DFT results

According to G₀W₀@r²SCAN, wolframite-type scandium orthotantalate has a least direct gap by G0W0 from r2SCAN of 6.29 eV and an excess of the least direct gap over the band gap by G0W0 from r2SCAN of 0.00 eV.
According to G₀W₀@r²SCAN, PbFCl-type calcium fluoride bromide [P4/nmm, no. 129] (start: r²SCAN) has a least direct gap by G0W0 from r2SCAN of 8.15 eV and an excess of the least direct gap over the band gap by G0W0 from r2SCAN of 0.02 eV.